TaZn2P3 in Cmc21 by r²SCAN → volume of the conventional unit cell 504.7 Å³, number of formula units Z 4